{"compound": "Rb2(C6HO4Cl2)2(C6H2O4Cl2)·6H2O", "space_group": "P-1", "method": "r²SCAN+rVV10 shifted to the HSE06 gap", "calculated blueshift of the absorption onset from the bandgap [eV]": 0.00, "direct absorption edge (α = 10 μm⁻¹) [eV]": 2.04, "ideal solar cell efficiency η (thickness L = 0.5 μm, direct absorption) [%]": 22.3}
{"compound": "AgAuO2", "space_group": "Pmna", "method": "r²SCAN shifted to the HSE06 gap", "calculated blueshift of the absorption onset from the bandgap [eV]": 0.69, "direct absorption edge (α = 10 μm⁻¹) [eV]": 2.39, "direct absorption coefficient at 589 nm [per μm]": 0.032, "ideal solar cell efficiency η (thickness L = 0.5 μm, direct absorption) [%]": 12.0}
{"compound": "C12H8F2N2", "space_group": "P2_1/c", "method": "r²SCAN+rVV10 shifted to the HSE06 gap", "calculated blueshift of the absorption onset from the bandgap [eV]": 0.83, "direct absorption edge (α = 10 μm⁻¹) [eV]": 3.40, "direct absorption coefficient at 589 nm [per μm]": 0.00, "ideal solar cell efficiency η (thickness L = 0.5 μm, direct absorption) [%]": 2.1}
{"compound": "Bi4S5Se", "space_group": "C2/m", "method": "r²SCAN shifted to the HSE06 gap with spin–orbit coupling", "calculated blueshift of the absorption onset from the bandgap [eV]": 0.00, "direct absorption edge (α = 10 μm⁻¹) [eV]": 1.12, "direct absorption coefficient at 589 nm [per μm]": 53, "ideal solar cell efficiency η (thickness L = 0.5 μm, direct absorption) [%]": 13.6}